The (101) surface of Sr(OH)2 [Pnma] (ending in half a plane of O over 2 H, from the bulk band edges) was studied in r²SCAN, where its E_vac − E_CBM equals 0.95 eV.